First-principles data

crystal; method; remark; result
largely disordered Ba on amorphous ZrO2 with 2 O/nm² between them; r2SCAN; "a learned potential made the glass; this method failed its lab check"; effective work function (EWF) 3.570 eV
interface between Au3Ta and amorphous SiO2; r2SCAN; a learned potential made the glass; "effective work function (EWF) 4.58 eV; Φ_m of the separated electrode 4.67 eV; unrelaxed work of separation 0.275 J/m²"
crystalline Mo on amorphous HfSiO4 with 7 O/nm² between them; r2SCAN; "a learned potential made the glass; this method failed its lab check"; effective work function (EWF) 5.029 eV
interface between Zr3Ni and amorphous HfO2; r2SCAN; "a learned potential made the glass; this method failed a lab check: effective work function on HfO₂"; effective work function (EWF) 3.50 eV
crystalline MoTiC2 on amorphous Al2O3 with 4.5 O/nm² between them; r2SCAN; "a learned potential made the glass; this method failed its lab check"; effective work function (EWF) 4.148 eV
interface between In3Ta and amorphous HfO2; r2SCAN; "a learned potential made the glass; this method failed a lab check: effective work function on HfO₂"; effective work function (EWF) 3.964 eV
largely disordered Ti3Ni on amorphous ZrO2 with 4.5 O/nm² between them; r2SCAN; "a learned potential made the glass; this method failed its lab check"; effective work function (EWF) 3.601 eV
interface between Ni and amorphous HfSiO4; r2SCAN; "a learned potential made the glass; this method failed a lab check: effective work function on HfO₂"; effective work function (EWF) 4.459 eV
In3W on amorphous ZrO2; r2SCAN; "a learned potential made the glass; this method failed a lab check: effective work function on HfO₂"; effective work function (EWF) 3.991 eV
interface between PtSr and amorphous HfO2; r2SCAN; "a learned potential made the glass; this method failed a lab check: effective work function on HfO₂"; effective work function (EWF) 3.439 eV
interface between crystalline HfWC2 and amorphous ZrO2, with 7 O/nm² at the interface; r2SCAN; "a learned potential made the glass; this method failed its lab check"; effective work function (EWF) 3.821 eV
largely disordered ScTi on amorphous HfO2 with 7 O/nm² between them; r2SCAN; "a learned potential made the glass; this method failed its lab check"; effective work function (EWF) 3.379 eV
interface between crystalline MoScC2 and amorphous Al2O3, with 4.5 O/nm² at the interface; r2SCAN; "a learned potential made the glass; this method failed its lab check"; effective work function (EWF) 3.928 eV
Ni3Cu on amorphous ZrO2; r2SCAN; "a learned potential made the glass; this method failed a lab check: effective work function on HfO₂"; effective work function (EWF) 4.291 eV
interface between crystalline Nb3ScN4 and amorphous ZrO2, with 7 O/nm² at the interface; r2SCAN; "a learned potential made the glass; this method failed its lab check"; effective work function (EWF) 4.704 eV
Al3Au on amorphous HfO2; r2SCAN; "a learned potential made the glass; this method failed a lab check: effective work function on HfO₂"; effective work function (EWF) 3.369 eV
CoIr on amorphous SiO2; r2SCAN; a learned potential made the glass; "effective work function (EWF) 4.775 eV; Φ_m of the separated electrode 4.953 eV; unrelaxed work of separation 0.878 J/m²"
interface between Mo3Ru and amorphous HfSiO4; r2SCAN; "a learned potential made the glass; this method failed a lab check: effective work function on HfO₂"; effective work function (EWF) 4.195 eV
IrZn on amorphous HfO2; r2SCAN; "a learned potential made the glass; this method failed a lab check: effective work function on HfO₂"; effective work function (EWF) 3.999 eV
Mo3Ag on amorphous SiO2; r2SCAN; a learned potential made the glass; "effective work function (EWF) 3.963 eV; Φ_m of the separated electrode 3.995 eV; unrelaxed work of separation 0.724 J/m²"
Ir3Pt on amorphous SiO2; r2SCAN; a learned potential made the glass; "effective work function (EWF) 5.13 eV; Φ_m of the separated electrode 5.26 eV; unrelaxed work of separation 0.632 J/m²"
interface between HfLu and amorphous Al2O3; r2SCAN; "a learned potential made the glass; this method failed a lab check: effective work function on HfO₂"; effective work function (EWF) 3.483 eV
interface between crystalline Cu3Mo and amorphous Al2O3, with 2 O/nm² at the interface; r2SCAN; "a learned potential made the glass; this method failed its lab check"; effective work function (EWF) 4.653 eV
interface between largely disordered Ti3Pb and amorphous HfO2; r2SCAN; "a learned potential made the glass; this method failed its lab check"; effective work function (EWF) 3.671 eV